Q: What does ensemble Monte Carlo (on r2SCAN's valleys corrected by HSE06) give for tetragonal AgAl<sub>3</sub>As<sub>2</sub>Te<sub>2</sub> in P-4m2, tetragonal?
A: The electron drift velocity under an applied field of 100 kV/cm is 1.17 10⁷ cm/s.

Task: estimate the ensemble Monte Carlo (on r2SCAN's valleys corrected by HSE06) result for hexagonal CaIn<sub>2</sub>P<sub>2</sub> (calcium indium phosphide) in P6<sub>3</sub>/mmc, hexagonal.
Answer: electron drift velocity under an applied field of 100 kV/cm 0.86 10⁷ cm/s